DFT results

r²SCAN run on FeCo₃ (Pm-3m), dilute limit of As doping finished: heat of solution of As = 0.18 eV, heat of solution of As at saturation = 0.60 eV, change of volume by one atom of As = 2.1 Å³